Crystal; Symmetry; Theory; Formation energy [eV/atom]
AgUS3; R3c; DFT (r2SCAN); -1.10
orthorhombic In2MgO5Sr; #55; DFT (r2SCAN); -2.33